Calculated properties

Cs$_{3}$CoCl$_{5}$ (#140) by DFT (PBE) -> unit cell volume (Z = 4) 1311 Å³
Fe$_{3}$PtNi$_{2}$ (#156) by r2SCAN meta-GGA -> conventional cell volume 74.45 Å³, number of formula units Z 1